Computed values

At the r²SCAN level, Zr4PdSn (P4/mcc) shows a CIELAB lightness of 78, a CIE 1976 a* coordinate of 1, a CIELAB yellow-blue coordinate b* of 6 and a metric chroma C*_ab of 6. At the r²SCAN level, MgTa4Pt5 (P4/mmm) shows a CIELAB lightness of 82, a CIE 1976 a* coordinate of 1, a CIELAB yellow-blue coordinate b* of 4 and a metric chroma C*_ab of 4. At the r²SCAN level, Mg6Pt5Ga (Immm) shows a CIELAB lightness of 84, a CIE 1976 a* coordinate of 0.00, a CIELAB yellow-blue coordinate b* of 6 and a metric chroma C*_ab of 6. At the r²SCAN level, Ni2PtGa (P4/mmm) shows a CIELAB lightness of 85, a CIE 1976 a* coordinate of 0.00, a CIELAB yellow-blue coordinate b* of 3 and a metric chroma C*_ab of 3. According to r²SCAN, LaMnRuGe2 (I-4m2) has a CIELAB lightness of 75, a CIE 1976 a* coordinate of -1, a CIELAB yellow-blue coordinate b* of 3 and a metric chroma C*_ab of 4. According to r²SCAN, Y6Ge2SbS3 (C2/m) has a CIELAB lightness of 65, a CIE 1976 a* coordinate of 1, a CIELAB yellow-blue coordinate b* of 0.00 and a metric chroma C*_ab of 1. According to r²SCAN, MgCo4P2 (P42/mnm) has a CIELAB lightness of 80, a CIE 1976 a* coordinate of 1, a CIELAB yellow-blue coordinate b* of 4 and a metric chroma C*_ab of 4. At the r²SCAN level, Sr2Cu4GaSn3 (P-4m2) shows a CIELAB lightness of 80, a CIE 1976 a* coordinate of 2, a CIELAB yellow-blue coordinate b* of 20 and a metric chroma C*_ab of 21. According to r2SCAN+rVV10, Ba2PdP2 (C2/m) has a CIELAB lightness of 62, a CIE 1976 a* coordinate of 4, a CIELAB yellow-blue coordinate b* of -3 and a metric chroma C*_ab of 5. At the r²SCAN level, Cu3Au7 (C2/m) shows a CIELAB lightness of 82, a CIE 1976 a* coordinate of 3, a CIELAB yellow-blue coordinate b* of 13 and a metric chroma C*_ab of 13. At the r²SCAN level, BaMgAgAs2 (I-4m2) shows a CIELAB lightness of 64, a CIE 1976 a* coordinate of -2, a CIELAB yellow-blue coordinate b* of -2 and a metric chroma C*_ab of 3. At the r2SCAN+rVV10 level, Nb2NiSe5 (Cmcm) shows a CIELAB lightness of 69, a CIE 1976 a* coordinate of 2, a CIELAB yellow-blue coordinate b* of 2 and a metric chroma C*_ab of 2. According to r²SCAN, YScIrCu (F-43m) has a CIELAB lightness of 72, a CIE 1976 a* coordinate of -3, a CIELAB yellow-blue coordinate b* of 9 and a metric chroma C*_ab of 9. According to r²SCAN, Hf4ZrC4 (I4/m) has a CIELAB lightness of 74, a CIE 1976 a* coordinate of -1, a CIELAB yellow-blue coordinate b* of 7 and a metric chroma C*_ab of 7. At the r2SCAN+rVV10 level, La2AuSe (Cmcm) shows a CIELAB lightness of 69, a CIE 1976 a* coordinate of 5, a CIELAB yellow-blue coordinate b* of 18 and a metric chroma C*_ab of 19. At the r²SCAN level, Au3InGe (P21/m) shows a CIELAB lightness of 87, a CIE 1976 a* coordinate of 1, a CIELAB yellow-blue coordinate b* of 3 and a metric chroma C*_ab of 3. At the r²SCAN level, Y2RhAu (Amm2) shows a CIELAB lightness of 77, a CIE 1976 a* coordinate of 2, a CIELAB yellow-blue coordinate b* of -1 and a metric chroma C*_ab of 2. According to r²SCAN, HfPd6Pt5 (Immm) has a CIELAB lightness of 85, a CIE 1976 a* coordinate of 0.00, a CIELAB yellow-blue coordinate b* of 5 and a metric chroma C*_ab of 5. According to r²SCAN, Fe3Al2Si (P-3m1) has a CIELAB lightness of 73 and a CIELAB yellow-blue coordinate b* of 8. At the r²SCAN level, Co3Pt5 (P4/mmm) shows a CIELAB lightness of 86, a CIE 1976 a* coordinate of 0.00, a CIELAB yellow-blue coordinate b* of 3 and a metric chroma C*_ab of 3. According to r²SCAN, hexagonal Cu3P has a CIELAB lightness of 77, a CIE 1976 a* coordinate of -2, a CIELAB yellow-blue coordinate b* of -1 and a metric chroma C*_ab of 2. At the r²SCAN level, Ba2SrCu2 (P4/mbm) shows a CIELAB lightness of 77, a CIE 1976 a* coordinate of 4, a CIELAB yellow-blue coordinate b* of 3 and a metric chroma C*_ab of 5. At the r²SCAN level, EuTl2 (P63/mmc) shows a CIELAB lightness of 85, a CIE 1976 a* coordinate of -1, a CIELAB yellow-blue coordinate b* of 3 and a metric chroma C*_ab of 3. According to r²SCAN, HfIrAl (Pnma) has a CIELAB lightness of 75, a CIE 1976 a* coordinate of 3, a CIELAB yellow-blue coordinate b* of 1 and a metric chroma C*_ab of 3.